| compound | symmetry | method | result |
|---|---|---|---|
| YGaB2O6 | R-3 | SevenNet-0 (machine-learned potential) | volume of the conventional unit cell (hexagonal axes, Z = 3) 313.5 Å³ |
| Nb6AlSn | Pm-3 | DFT-LDA | volume of the conventional unit cell 138.1 Å³; number of formula units Z 1; volume per atom 17.26 Å³ |
| HfPdCuIn | F-43m | r²SCAN-L | volume of the conventional unit cell (Z = 4) 272.7 Å³ |
| Fe3Ni5 | Cmmm | DFT (PBEsol) | volume of the conventional unit cell (16 atoms) 171.0 Å³ |
| PbZrSi2O7 | C2 | DFT (PBEsol) | volume of the conventional unit cell 286.4 Å³; number of formula units Z 2; volume per atom 13.02 Å³ |
| YbCd2P2 | P-3m1 | r2SCAN meta-GGA | volume of the conventional unit cell 109.1 Å³; number of atoms in the cell 5; volume per atom 21.83 Å³ |
| Cu3As | Pm-3m | PBEsol+D3(BJ) | volume of the conventional unit cell 88.75 Å³; number of atoms in the cell 4 |
| Nb2AgC | R-3m | GAM | volume of the conventional unit cell (hexagonal axes, Z = 3) 183.9 Å³ |
| Cd2ZnS3 | P3m1 | PET-OMAD-S (machine-learned potential) | volume of the conventional unit cell (Z = 1) 137.0 Å³; volume per atom 22.83 Å³ |
| BaAg2HfSe4 | I222 | r²SCAN+rVV10 | volume of the conventional unit cell 442.4 Å³; number of formula units Z 2; volume per atom 27.65 Å³ |
| AuAg2Cu3 | Fmm2 | MACE-MPA-0 (machine-learned potential) | volume of the conventional unit cell 394.4 Å³; number of atoms in the cell 24; volume per atom 16.43 Å³ |
| AlB3N2Sb2 | P3m1 | rev-vdW-DF2 | volume of the conventional unit cell (Z = 1) 116.8 Å³ |
| ordered Ni3Si0.5Ge0.5 | I4/mmm | DFT (PBEsol) | volume of the conventional unit cell 170.6 Å³; number of atoms in the cell 16 |
| CsCaSb | P4/nmm | DFT-LDA | volume of the conventional unit cell 237.4 Å³; number of atoms in the cell 6 |
| CuYGeS4 | I-4 | DFT (PBEsol) | volume of the conventional unit cell 284.7 Å³; number of formula units Z 2 |
| Sr4SnPbS6 | C2 | DFT (PBEsol) | volume of the conventional unit cell (24 atoms) 628.0 Å³; volume per atom 26.17 Å³ |
| Hf3TiS2Se6 | C2/m | rev-vdW-DF2 | volume of the conventional unit cell 562.3 Å³; number of atoms in the cell 24 |
| α-MnS | - | r2SCAN meta-GGA | volume of the conventional unit cell (Z = 4) 138.5 Å³ |
| CuIn2 | P4/mmm | HSE06 hybrid DFT | volume of the conventional unit cell 65.15 Å³; number of atoms in the cell 3; volume per atom 21.72 Å³ |
| WCoB | Pnma | r2SCAN meta-GGA | volume of the conventional unit cell 120.8 Å³; number of formula units Z 4; volume per atom 10.07 Å³ |
| SrAuO2 | C2/m | PET-OMAD-S (machine-learned potential) | volume of the conventional unit cell 247.0 Å³; number of atoms in the cell 16; volume per atom 15.44 Å³ |
| KPbNbTcO6 | F-43m | r2SCAN meta-GGA | volume of the conventional unit cell (40 atoms) 507.6 Å³ |
| LaIr2Al9 | P6/mmm | r2SCAN meta-GGA | volume of the conventional unit cell 225.0 Å³; number of formula units Z 1; volume per atom 18.75 Å³ |
| Li2CrSb | I4/mmm | DFT (PBE) | volume of the conventional unit cell (8 atoms) 142.6 Å³ |